{"compound": "amorphous Zr72Si13Ti10Al5 oxide", "method": "r2SCAN with HSE06's shift", "remark": "a learned potential made the glass", "calculated optical gap E_opt from Tauc extrapolation [eV]": 4.552, "index of refraction (n) for 633 nm light": 2.110}